First-principles data

Q: What does r²SCAN give for SnCoY (C2/m, no. 12)?
A: The Sn-site V_zz is -16.3 ×10²¹ V/m² and the (V_xx − V_yy)/V_zz at the Sn site is 0.99.

Task: estimate the HSE06 result for Ca3SnSe4 (P4/mmm).
Answer: calculated band gap E_g 0.7 eV